First-principles data

1. NbPd₃(001) [I4/mmm]/SnO₂(100) [P4₂/mnm], lattice match 3: r2SCAN+rVV10 (remark: this method failed a lab check: work of separation) work of separation 3.76 J/m2
2. monoclinic Ba(BrO₃)₂·H₂O [C2/c], negative charge carriers (e⁻): r2SCAN with spin–orbit coupling thermopower S with 1e+18 carriers/cm³ at 300 K -640 μV/K, thermopower S with 1e+19 carriers/cm³ at 300 K -442 μV/K, thermopower S with 1e+20 carriers/cm³ at 300 K -248 μV/K, thermopower S with 1e+21 carriers/cm³ at 300 K -79 μV/K